Calculated properties

At the r2SCAN+rVV10 level, TiNS4 [P-1] shows a volume of the conventional unit cell of 262.1 Å³, a number of atoms in the cell of 12 and a volume per atom of 21.84 Å³.
According to DFT-PBE, β-Si3N4 [P63/m] has a cell volume of 148.7 Å³ and a number of formula units Z of 2.
According to B3LYP, chalcopyrite TlCuSe2 has a unit cell volume of 437.4 Å³ and a number of formula units Z of 4.
At the r2SCAN+rVV10 level, tetragonal Sr2CaZr3O9 [P4/mmm] shows a unit cell volume (15 atoms) of 210.8 Å³.